First-principles data

Crystal, Symmetry, Method, Result
fcc iridium, -, DFT-PBEsol, unit cell volume 56.31 Å³; number of atoms in the cell 4; volume per atom 14.08 Å³
Nb2PbC, P63/mmc, DFT (r2SCAN), cell volume V 132.4 Å³; number of formula units Z 2